Ho2O2(CN2) (space group P-3m1) / r²SCAN / energy of formation -2.45 eV per atom
rocksalt LaP, at 6 GPa / WC+SOC / density of states within about 0.2 eV of the Fermi level 0.128 states/eV per atom
Ti2GeO6 (space group C2) / HSE06 / theoretical band gap 4.59 eV
MgLuLiN2 (space group P2/m, #10) / DD-r2SCANH with spin-orbit coupling / excess of the least direct gap over the band gap by DD-r2SCANH 0.21 eV
AlInSb2 (space group P3m1, #156), +1% biaxial strain in the (0001) plane / GW (G0W0 from PBE) / theoretical smallest direct gap 0.884 eV
Zn(NH3)CN2 (space group P2_1/c, #14) / r2SCAN+rVV10 / density 2.50 g/cm³ / energy above competing phases 10 meV/atom / cohesive energy 4.12 eV/atom
δ′-Al3Li (space group Pm-3m, #221) / PBE / density of states within about 0.2 eV of the Fermi level 0.314 states/eV per atom / mean Fermi velocity 12.03 10⁵ m/s
MnY3N (space group Pm-3m, #221) / r²SCAN / density 4.96 g/cm³ / cohesive energy 4.81 eV/atom / states at Fermi level 0.698 per eV per atom
SnCo2U2 (space group P4/mbm, #127), no spin / r²SCAN / density 13.28 g/cm³ / cohesive energy 4.76 eV/atom / states at Fermi level 2.17 per eV per atom
Pd2Ti (space group I4/mmm, #139) / r²SCAN / density 9.48 g/cm³ / energy above competing phases -11 meV/atom / cohesive energy 4.94 eV/atom / states at Fermi level 0.65 per eV per atom
Mn2CaF6 (space group Pmn2_1, #31) / r2SCAN+U / net moment 0.00 μB per atom
Mg3Sb2 (space group P-3m1), -3% biaxial strain in the (0001) plane / PBEsol (remark: without LO-TO splitting) / top optical phonon 263 cm⁻¹